Calculated properties

* tetragonal intermetallic Ni2IrZn4 in I4/mmm, no. 139: r2SCAN plasma frequency 5.01 eV, root-mean-square Fermi velocity 6.38 ×10⁵ m/s, ρ0λ product 13.1 ×10⁻¹⁶ Ω m², minimum plasma energy ħω_p 4.08 eV, maximum plasma frequency 6.49 eV, resistivity scaling figure of merit ρλ for the best axis 8.10 ×10⁻¹⁶ Ω m²
* tetragonal cesium tin fluoride (CsSnF5) in P4/mmm, no. 123: r2SCAN energy offset between the first and second valence bands 0.34 eV
* orthorhombic CaCo2GeN in Cmcm, no. 63: r2SCAN Ca 3d contribution to N(EF) in states per eV per Ca atom 0.13, Co 3d contribution to N(EF) in states per eV per Co atom 0.54, Ge 4s contribution to N(EF) in states per eV per Ge atom 0.025, Ge 4p contribution to N(EF) in states per eV per Ge atom 0.11, N 2p contribution to N(EF) in states per eV per N atom 0.18
* hexagonal dysprosium nickel aluminum sulfide (Dy3NiAlS7) in P6_3, no. 173: r2SCAN phonon cutoff frequency 500 1/cm, frequency of the uppermost LO branch as q → 0 499 1/cm, average phonon frequency 211 1/cm, Debye temperature from the mean lattice vibrational frequency 404 K, largest gap in the vibrational density of states (VDOS) 71 1/cm, zero-point energy 39.2 meV/atom
* tetragonal intermetallic FePd4ZnGa2 in P4/mmm, no. 123: r2SCAN ρλ along the worst axis 22.8 ×10⁻¹⁶ Ω m²
* monoclinic magnesium cobalt vanadium oxide (MgCo2V2O8) in C2/m, no. 12: r2SCAN+U mass-specific isochoric heat capacity at 298 K 0.641 J g⁻¹ K⁻¹
* half-Heusler TiPdSn: r2SCAN highest infrared-active longitudinal optical mode frequency 243 1/cm
* tetragonal scandium vanadium iridium boride (Sc2VIr5B2) in P4/mbm, no. 127: r2SCAN magnitude of the V spin magnetic moment with spin-orbit coupling 1.14 μB
* cubic intermetallic Nb6PdAu in Pm-3, no. 200: r2SCAN (remark: metallic, and in good metals electrons carry most of the heat) K/μ 2.71, longitudinal wave speed cL 5.33 km/s, transverse elastic wave velocity vt 2.65 km/s, Debye sound velocity vD 2.98 km/s, Debye temperature 341 K, minimum lattice thermal conductivity κ_min 0.88 W/(m·K)
* Pnma SrRuO3 (100)/F-43m ZnS (110) stack, fit 2: r2SCAN+rVV10 with HSE06 band edges (remark: this method failed a lab check: a barrier's change between two metals on one substrate) n-type SBH 1.62 eV, p-type SBH 1.79 eV
* monoclinic calcium niobium oxide (CaNb2O6) in C2/m, no. 12: r2SCAN frequency of the strongest IR mode 516 1/cm, intensity of the strongest IR band 2908 km/mol, total infrared intensity 10493 km/mol, highest infrared-active longitudinal optical mode frequency 898 1/cm
* cubic intermetallic TbRuGa3 in Pm-3m, no. 221: r2SCAN ε2 at 3 eV excluding the intraband (Drude) term 15, ε2 at 5 eV excluding the intraband (Drude) term 10